{"compound": "CaPt2GaSn", "space_group": "P4/nmm", "method": "DFT (r2SCAN)", "average Bader volume of Ca [Å3]": 14.2, "average Bader volume of Pt [Å3]": 26.1, "average Bader volume of Ga [Å3]": 14.9, "average Bader volume of Sn [Å3]": 21.0}
{"compound": "monolayer GaSe on Bi(01-12)", "method": "r²SCAN+rVV10 with HSE06 band edges", "remark": "this method failed a lab check: a barrier's change between two contacts, against spectra", "n-type Schottky barrier height [eV]": 0.818, "p-type Schottky barrier height [eV]": 2.17}
{"compound": "La8Ir3AsTe4", "space_group": "R-3m", "method": "r²SCAN+rVV10", "saturation magnetisation μ_0M_s [T]": 0.016, "spin polarisation at the Fermi level [%]": 0.0}
{"compound": "Cu₂CrSe₄", "space_group": "I-42m", "system": "-1% uniaxial strain along [001]", "method": "rev-vdW-DF2", "volume [Å^3/atom]": 21.7}
{"compound": "Ta₂Se", "space_group": "P4/nmm", "system": "-2.4% uniaxial strain along [110]", "method": "rVV10", "remark": "without LO-TO splitting", "ω_max(Γ) [cm⁻¹]": 200}
{"compound": "Pd₄Au₅", "space_group": "Immm", "method": "DFT (LDA)", "calculated electronic band gap [eV]": 0.00}
{"compound": "HoY₂Ag₃S₆", "space_group": "C2/m", "method": "r²SCAN+rVV10", "effective mass of holes at an angle of 21° to [10−1] [mₑ]": 0.55, "mh* perpendicular to that direction [mₑ]": 0.72}
{"compound": "Zr₆ON₂", "space_group": "Pnnm", "method": "DFT (r2SCAN)", "remark": "metallic, and in good metals electrons carry most of the heat", "electronic contribution to the thermal conductivity at 300 K (Wiedemann–Franz law) [W/m·K]": 5.2, "bulk-to-shear modulus ratio": 1.77, "longitudinal wave speed cL [km/s]": 6.52, "shear-wave speed cs [km/s]": 3.70, "average sound speed v_avg [km/s]": 4.12, "Debye characteristic temperature [K]": 485, "minimal lattice thermal conductivity (k_min) [W/m·K]": 1.2}
{"compound": "Sc2Pd4In3", "space_group": "P-3m1", "method": "DFT (r2SCAN)", "hyperbolic spectral bandwidth Δ(ħω) [eV]": 0.00, "average interband ε₂ between 800 and 2500 nm": 28}
{"compound": "AgMoO₃F", "space_group": "P2₁/m", "method": "DFT (r2SCAN)", "silver electric field gradient (Vzz) [×10²¹ V/m²]": -2.97, "asymmetry parameter of the electric field gradient at Ag": 0.75, "molybdenum electric field gradient (Vzz) [×10²¹ V/m²]": 10.2, "asymmetry parameter of the electric field gradient at Mo": 0.75, "magnitude of CQ(Mo) [MHz]": 5.41, "highest-frequency Mo NQR line [MHz]": 1.49}
{"compound": "Ca₂Ti₃O₈", "space_group": "C2/m", "method": "DFT (r2SCAN)", "average phonon frequency of the Ca atoms [cm⁻¹]": 227, "average phonon frequency of the Ti atoms [cm⁻¹]": 292, "average phonon frequency of the O atoms [cm⁻¹]": 437}
{"compound": "Co₂NiSn", "space_group": "P4/mmm", "method": "SevenNet-l3i5 (machine-learned potential)", "lowest zone-center optical phonon frequency (negative if imaginary) [cm⁻¹]": 117.4}
{"compound": "Cr₃CoAs₄", "space_group": "P2/m", "method": "DFT (r2SCAN)", "ρλ along the worst axis [×10⁻¹⁶ Ω m²]": 23.0, "spin polarization of the current [%]": 4}
{"compound": "Pd5Te2", "space_group": "C2/c", "method": "DFT (r2SCAN)", "DOS at the Fermi level (SOC included) [per eV per atom]": 0.54}
{"compound": "In₂GaAl₂B₃P₈", "space_group": "P222", "method": "DFT (r2SCAN)", "mh* (harmonic average over directions) [mₑ]": 0.270, "mixing energy relative to Ga₃Al₂B₃P₈ and In₃Al₂B₃P₈ in the P222 structure [meV per atom]": 12.81}
{"compound": "Ba₃Au₂Sb₂", "space_group": "C2/m", "method": "r²SCAN+rVV10", "number of electrons in occupied 5p states per Ba atom": 6.0, "barium 5p band centre (filled states only, Fermi level at zero) [eV]": -13.99, "number of electrons in occupied 5d states per Au atom": 9.8, "gold 5d band centre (filled states only, Fermi level at zero) [eV]": -4.39, "number of electrons in occupied 5s states per Sb atom": 1.8, "antimony 5s band centre (filled states only, Fermi level at zero) [eV]": -9.15}